With HSE06+BSE, we obtain for B$_{2}$S$_{2}$O$_{9}$ [C2] (+1.5% biaxial strain parallel to (001)) a binding energy E$_{b}$ of the lowest-energy direct exciton of 2.370 eV, a lowest bright exciton energy of 6.999 eV and a 589 nm refractive index with excitonic contributions included of 1.673.
With r2SCAN+U, we obtain for SrVSi$_{2}$O$_{7}$ [Cmcm] a pressure coefficient of the band gap dE_g/dP of -3.7 meV/GPa, a theoretical band-gap deformation potential dE_g/d ln V of 0.35 eV, a theoretical a$_{V}$ (lowest direct gap) of 0.13 eV, a logarithmic volume derivative of the magnetic moment of 0.27 and a bulk modulus under hydrostatic loading of 94.7 GPa.
Calculations on the (100) surface of SrPd$_{2}$Al [Pmmn] (8.6-Å-thick slab) with GGA-PBEsol yield a mean density of states in a window of roughly ±0.2 eV centred on E$_{F}$ of 0.436 states/eV per atom.
Calculations on Rb$_{2}$NaVBr$_{6}$ [Fm-3m] with r2SCAN+U+rVV10 yield a V–Br nearest-neighbor distance of 2.54 Å, a Na–Br nearest-neighbor distance of 2.82 Å and a Rb–Br nearest-neighbor distance of 3.79 Å.